Q: What does PET-OMAD-S (machine-learned potential) give for NbTaZr2O8F2 (P2) (+2.25% biaxial strain parallel to (001), zero out-of-plane strain) (remark: without LO-TO splitting)?
A: The highest Γ-point phonon frequency is 851 cm-1.

Q: What does r2SCAN give for GaIn3PSb3 (Pm) (remark: without LO-TO splitting)?
A: The highest Γ-point phonon frequency is 284 cm-1.

Q: What does r2SCAN give for WTi3N4 (Pm-3m) (remark: has imaginary modes; without LO-TO splitting)?
A: The highest Γ-point phonon frequency is 533 cm-1.

Task: estimate the PET-MAD-S 1.6 (machine-learned potential) result for A15 V3Au (Pm-3n) (-1.6% biaxial strain in the (110) plane) (remark: without LO-TO splitting).
Answer: highest Γ-point phonon frequency 264 cm-1

Q: What does PBEsol give for Zn4BeS3Te2 (R3m) ((10-10) biaxial strain, ε = +1%) (remark: without LO-TO splitting)?
A: The highest Γ-point phonon frequency is 495 cm-1.

Q: What does SOGGA give for Nb2VMn3 (P4/mmm) (remark: without LO-TO splitting)?
A: The highest Γ-point phonon frequency is 344 cm-1.

Q: What does PBEsol give for Pb3Zn3S2Se4 (P3m1) (remark: without LO-TO splitting)?
A: The highest Γ-point phonon frequency is 303 cm-1.

Task: estimate the PBEsol result for MgZn2O3 (P-3m1) (remark: without LO-TO splitting).
Answer: highest Γ-point phonon frequency 559 cm-1

Task: estimate the r2SCAN result for KBe2(BO3)F2 (R32) (remark: without LO-TO splitting).
Answer: highest Γ-point phonon frequency 1313 cm-1

Task: estimate the PET-MAD-S 1.6 (machine-learned potential) result for GaAl3N3P (Cm) (+1.5% biaxial strain in the (010) plane) (remark: without LO-TO splitting).
Answer: highest Γ-point phonon frequency 665 cm-1

Task: estimate the r2SCAN+U result for FeNd3O6 (Cmc2_1) (remark: without LO-TO splitting).
Answer: highest Γ-point phonon frequency 647 cm-1

Q: What does SevenNet-l3i5 (machine-learned potential) give for La2V2C3 (C2/m) (remark: without LO-TO splitting)?
A: The highest Γ-point phonon frequency is 613 cm-1.

Task: estimate the HSE06+D3 result for AgCaSeI (R-3m) (remark: without LO-TO splitting).
Answer: highest Γ-point phonon frequency 238 cm-1

Q: What does HSE06 give for BiRb2OF5 (I4mm) (remark: without LO-TO splitting)?
A: The highest Γ-point phonon frequency is 700 cm-1.

Q: What does PBEsol give for LuGeTe (P4/nmm) (remark: without LO-TO splitting)?
A: The highest Γ-point phonon frequency is 154 cm-1.

Q: What does SevenNet-0 (machine-learned potential) give for Sc4CaBaO8 (F-43m) (remark: without LO-TO splitting)?
A: The highest Γ-point phonon frequency is 664 cm-1.